First-principles data

## triclinic Zn3Ni5Fe16O32 (space group #1)
r2SCAN+U results
n(Zn 3d) per atom summed over filled states: 9.9
barycentre of the filled part of the Zn 3d band referenced to the valence band edge Ev: -4.82 eV
n(Ni 3d) per atom summed over filled states: 8.2
barycentre of the filled part of the Ni 3d band referenced to the valence band edge Ev: -2.75 eV
n(Fe 3d) per atom summed over filled states: 5.7
barycentre of the filled part of the Fe 3d band referenced to the valence band edge Ev: -6.16 eV

## tetragonal CeTcAsN (space group #129)
r²SCAN results
n(Ce 5d) per atom summed over filled states: 1.8
barycentre of the filled part of the Ce 5d band referenced to the Fermi energy: -3.43 eV
n(Ce 4f) per atom summed over filled states: 1.0
barycentre of the filled part of the Ce 4f band referenced to the Fermi energy: -1.90 eV
n(Tc 4d) per atom summed over filled states: 6.2
barycentre of the filled part of the Tc 4d band referenced to the Fermi energy: -2.46 eV

## tetragonal NaBaAuSnS4 (space group #82)
r2SCAN+rVV10 results
n(Ba 5p) per atom summed over filled states: 6.0
barycentre of the filled part of the Ba 5p band referenced to the valence band edge Ev: -13.38 eV
n(Au 5d) per atom summed over filled states: 9.7
barycentre of the filled part of the Au 5d band referenced to the valence band edge Ev: -3.52 eV
n(Sn 5s) per atom summed over filled states: 1.2
barycentre of the filled part of the Sn 5s band referenced to the valence band edge Ev: -9.41 eV

## Rb2WBr2Cl4 (space group I4/mmm)
r2SCAN+U+rVV10 results
n(Rb 4p) per atom summed over filled states: 6.0
barycentre of the filled part of the Rb 4p band referenced to the valence band edge Ev: -9.48 eV
n(W 5d) per atom summed over filled states: 4.2
n(Br 4p) per atom summed over filled states: 5.5
barycentre of the filled part of the Br 4p band referenced to the valence band edge Ev: -1.64 eV
n(Cl 3p) per atom summed over filled states: 5.5

## orthorhombic Am3O4Br (space group #63)
r²SCAN results
n(Br 4p) per atom summed over filled states: 5.3
barycentre of the filled part of the Br 4p band referenced to the valence band edge Ev: -4.10 eV

## orthorhombic LaCu2Zn10 (space group #69)
r²SCAN results
n(La 5d) per atom summed over filled states: 3.4
barycentre of the filled part of the La 5d band referenced to the Fermi energy: -2.07 eV
n(La 4f) per atom summed over filled states: 0.2
barycentre of the filled part of the La 4f band referenced to the Fermi energy: -1.94 eV
n(Cu 3d) per atom summed over filled states: 9.8
barycentre of the filled part of the Cu 3d band referenced to the Fermi energy: -3.26 eV

## monoclinic In2GaI5 (space group #8)
r2SCAN+rVV10 results
n(In 5s) per atom summed over filled states: 1.9
barycentre of the filled part of the In 5s band referenced to the valence band edge Ev: -2.80 eV
n(In 5p) per atom summed over filled states: 0.9
n(Ga 4s) per atom summed over filled states: 1.1
barycentre of the filled part of the Ga 4s band referenced to the valence band edge Ev: -7.66 eV
n(Ga 4p) per atom summed over filled states: 1.8

## orthorhombic NbRhPt4 (space group #65)
r²SCAN results
n(Nb 4d) per atom summed over filled states: 4.0
barycentre of the filled part of the Nb 4d band referenced to the Fermi energy: -3.89 eV
n(Rh 4d) per atom summed over filled states: 8.2
barycentre of the filled part of the Rh 4d band referenced to the Fermi energy: -3.10 eV
n(Pt 5d) per atom summed over filled states: 8.9
barycentre of the filled part of the Pt 5d band referenced to the Fermi energy: -3.76 eV

## orthorhombic HfTi5In6 (space group #71)
r²SCAN results
n(In 5p) per atom summed over filled states: 2.4
barycentre of the filled part of the In 5p band referenced to the Fermi energy: -3.26 eV

## MnNb2Te6 (space group C2/m)
r2SCAN+rVV10 results
n(Mn 3d) per atom summed over filled states: 5.5
barycentre of the filled part of the Mn 3d band referenced to the Fermi energy: -3.30 eV
n(Nb 4d) per atom summed over filled states: 4.3
barycentre of the filled part of the Nb 4d band referenced to the Fermi energy: -2.22 eV
n(Te 5s) per atom summed over filled states: 1.8
barycentre of the filled part of the Te 5s band referenced to the Fermi energy: -11.21 eV

## hexagonal Mg14MnBi (space group #187)
r²SCAN results
n(Mn 3d) per atom summed over filled states: 5.6
barycentre of the filled part of the Mn 3d band referenced to the Fermi energy: -3.52 eV
n(Bi 6s) per atom summed over filled states: 2.0
barycentre of the filled part of the Bi 6s band referenced to the Fermi energy: -11.50 eV
n(Bi 6p) per atom summed over filled states: 4.7
barycentre of the filled part of the Bi 6p band referenced to the Fermi energy: -3.38 eV

## monoclinic Ba2GaSb2 (space group #12)
r2SCAN+rVV10 results
n(Ba 5p) per atom summed over filled states: 6.0
barycentre of the filled part of the Ba 5p band referenced to the Fermi energy: -13.88 eV
n(Ga 4s) per atom summed over filled states: 1.3
barycentre of the filled part of the Ga 4s band referenced to the Fermi energy: -6.72 eV
n(Ga 4p) per atom summed over filled states: 2.4
n(Sb 5s) per atom summed over filled states: 1.7

## tetragonal LaRhPdSnSb (space group #129)
r²SCAN results
n(Sb 5s) per atom summed over filled states: 1.5
barycentre of the filled part of the Sb 5s band referenced to the Fermi energy: -10.28 eV
n(Sb 5p) per atom summed over filled states: 3.3
barycentre of the filled part of the Sb 5p band referenced to the Fermi energy: -3.80 eV

## Cr2Pd6Pt (space group Fmmm)
r²SCAN results
n(Cr 3d) per atom summed over filled states: 4.8
barycentre of the filled part of the Cr 3d band referenced to the Fermi energy: -1.90 eV
n(Pd 4d) per atom summed over filled states: 9.3
barycentre of the filled part of the Pd 4d band referenced to the Fermi energy: -2.86 eV
n(Pt 5d) per atom summed over filled states: 9.0
barycentre of the filled part of the Pt 5d band referenced to the Fermi energy: -3.28 eV

## monoclinic C4H5CoN9 (space group #14)
r2SCAN+rVV10 results
n(Co 3d) per atom summed over filled states: 7.3
barycentre of the filled part of the Co 3d band referenced to the valence band edge Ev: -1.91 eV
n(C 2p) per atom summed over filled states: 2.3
barycentre of the filled part of the C 2p band referenced to the valence band edge Ev: -5.96 eV
n(N 2p) per atom summed over filled states: 3.3
barycentre of the filled part of the N 2p band referenced to the valence band edge Ev: -5.33 eV

## rhombohedral MnPt3Sb8 (space group #148)
r²SCAN results
n(Mn 3d) per atom summed over filled states: 5.6
barycentre of the filled part of the Mn 3d band referenced to the Fermi energy: -3.00 eV
n(Pt 5d) per atom summed over filled states: 8.9
barycentre of the filled part of the Pt 5d band referenced to the Fermi energy: -3.87 eV
n(Sb 5s) per atom summed over filled states: 1.7
barycentre of the filled part of the Sb 5s band referenced to the Fermi energy: -9.30 eV